niobium aluminum carbide Nb4AlC2 (P6_3/mmc, #194)
functional: DFT-PBEsol
volume of the unit cell: 197.5 Å³
number of formula units Z: 2
volume per atom: 14.11 Å³

AgGaTe2 (I-42d)
functional: DFT-PBEsol
volume of the unit cell (Z = 4): 477.1 Å³

Th-Pd compound ThPd (Pnma, #62)
functional: DFT-r2SCAN
unit cell volume (Z = 4): 195.4 Å³
volume per atom: 24.42 Å³

Zr-Cd compound Zr3Cd (Pm-3m, #221)
functional: HISS
unit cell volume (4 atoms): 88.92 Å³

L12 Ni3Fe (Pm-3m)
functional: rev-vdW-DF2
cell volume V (4 atoms): 43.41 Å³

cesium lutetium titanium oxide CsLuTi2O6 (P4/mmm, #123)
functional: DFT-PBE
cell volume: 123.3 Å³
number of atoms in the cell: 10

In7As6Sb (R3m, #160)
functional: GFN1-xTB (tight binding)
conventional cell volume (hexagonal axes): 1220 Å³
number of atoms in the cell: 42

NiAs-type BeTe (P6_3/mmc, #194)
functional: r2SCAN+rVV10
cell volume (Z = 2): 76.80 Å³
volume per atom: 19.20 Å³